DFT results

Compound & Space group & Method & Remark & Result \\
\hline
Cu2PbO2 & C2/c & HSE06 hybrid DFT & - & total spin moment per formula unit 0.00 μB \\
V2Ti3N3 & I4/mmm & r2SCAN meta-GGA & - & net magnetic moment 0.00 μB per formula unit \\
ZnCd2Se3 & Cc & HSE06 hybrid DFT & - & total magnetic moment per formula unit 0.00 μB \\
BiSb3Te6 & R3m & r²SCAN+D4 & - & magnetic moment per formula unit 0.00 μB \\
C14 Fe2Hf & P63/mmc & r2SCAN meta-GGA & - & net moment per formula unit 3.68 μB \\
TaBe2KO5 & R3m & r2SCAN meta-GGA & - & magnetic moment per formula unit 0.00 μB \\
CaB2C & R-3m & r2SCAN meta-GGA & - & total magnetic moment 0.00 μB per formula unit \\
BiMg2O2(AsO4) & Cmcm & HSE06 hybrid DFT & - & magnetic moment per formula unit 0.00 μB \\
ilmenite-type SnMgO3 & - & HSE06+D3 & - & net moment per formula unit 0.00 μB \\
NiLi2F5 & C2/m & r²SCAN+U & - & magnetic moment 0.00 μB/formula unit \\
TaIn7Mg16Cu8Se32 & P1 & r²SCAN+rVV10 & the magnetic order is undecided & total magnetic moment 1.97 μB/formula unit \\
1T-CrTe2 & - & r²SCAN+rVV10 & - & magnetic moment 2.54 μB/formula unit \\
CuSr2F6 & P21 & r2SCAN meta-GGA & - & net magnetic moment 0.00 μB/formula unit \\
RhNb & Pmma & r²SCAN+rVV10 & - & total spin moment 0.00 μB/formula unit \\
Zn3Cs2S4 & Ibam & r2SCAN meta-GGA & - & magnetic moment 0.00 μB per formula unit \\
GaAlAs2 & Pna21 & r2SCAN meta-GGA & - & total spin moment 0.00 μB per formula unit \\
SnIn2O5 & Cmcm & r²SCANh & - & net moment per formula unit 0.00 μB \\
Cr2P2VO8 & P21/c & PBE+U & - & net moment 0.00 μB/formula unit \\
YbS2Cl2 & P-1 & r²SCAN+rVV10 & - & magnetic moment 0.33 μB per formula unit \\
TiMg4N4 & P-1 & r2SCAN meta-GGA & - & total spin moment 0.00 μB/formula unit \\
Nd2Mn2O7 & Cmc21 & r²SCAN+U & 4f moments left out & magnetic moment 0.00 μB per formula unit \\
TlUF6 & Fm-3m & r²SCAN+rVV10 & the magnetic order is undecided & total spin moment 1.00 μB per formula unit \\
Sr3H5 & P63/mcm & r2SCAN meta-GGA & - & total magnetic moment per formula unit 0.91 μB \\
USc3Na3Se8 & R-3m & r²SCAN+rVV10 & - & net magnetic moment 0.00 μB/formula unit \\
Cr2BiGdO8 & Imm2 & r²SCAN+U & - & net moment 5.00 μB/formula unit \\
La2NSe & P4/nmm & r2SCAN meta-GGA & - & net magnetic moment 0.00 μB/formula unit \\
Pt7Rh2B & P-6m2 & r2SCAN meta-GGA & - & net moment 0.47 μB/formula unit \\
MoLuO4 & P-1 & HSE06 hybrid DFT & - & magnetic moment per formula unit 0.00 μB \\
CuErAs2 & P4/nmm & r2SCAN meta-GGA & 4f moments left out & total magnetic moment per formula unit 0.00 μB \\
Ti2FeSi2 & P4/mbm & PBEsol+SOC & other calculations of this phase find no net moment & total magnetic moment 0.84 μB per formula unit \\
InSbSe3 & P21/m & r²SCAN+rVV10 & - & total magnetic moment 0.00 μB/formula unit \\
Ga4MnCdS8 & P-4 & r²SCAN+rVV10 & - & total magnetic moment 0.00 μB per formula unit \\